When a (100)-oriented arsenopyrite-type RuSbS surface is calculated with r2SCAN+rVV10, the E_surf is 1.53 J/m². When a (001)-oriented orthorhombic AlTaHf2 surface (Cmcm) is calculated with DFT-r2SCAN, the E_surf is 2.09 J/m². We ran DFT-r2SCAN on a (110)-oriented cubic CsBC3BrF9 surface (P213) (terminated by F (out of CF), with a half-occupied layer of F, a half-occupied layer of F, a half-occupied layer of F, F, C (out of CF) and C beneath) and found that its E_surf is 0.08 J/m². When a (211)-oriented tetragonal PdPbF4 surface (I4/mcm) is calculated with DFT-r2SCAN, the E_surf is 0.41 J/m². We ran r2SCAN+rVV10 on the (10-10) surface of MgZnSeS (P3m1) and found that its E_surf is 0.62 J/m². When the (110) surface of CrRh4 (I4/m) (12.6 Å film) is calculated with DFT-r2SCAN (remark: doubtful: it includes the strain energy of another functional's geometry), the E_surf is 2.73 J/m². We ran DFT-r2SCAN on the (121) surface of BeAl2O4 (Pnma) and found that its E_surf is 2.02 J/m². We ran DFT-r2SCAN on a (0001)-oriented hexagonal Zr3O surface (P6322) and found that its E_surf is 1.86 J/m². We ran DFT-r2SCAN on a (010)-oriented orthorhombic TbCN2F surface (Cmcm) and found that its E_surf is 0.63 J/m². We ran DFT-r2SCAN on a (101)-oriented monoclinic HgAgK3Sb2 surface (Pc) and found that its E_surf is 0.23 J/m². When a (111)-oriented half-Heusler FeTaSb surface (F-43m) (ISPIN = 1) is calculated with r2SCAN+rVV10 (remark: may be polar), the E_surf is 2.45 J/m². We ran DFT-HSE06 on the (001) surface of MgY4Te5 (I4/m) (9.1 Å film) (remark: doubtful: it includes the strain energy of another functional's geometry) and found that its E_surf is 0.40 J/m².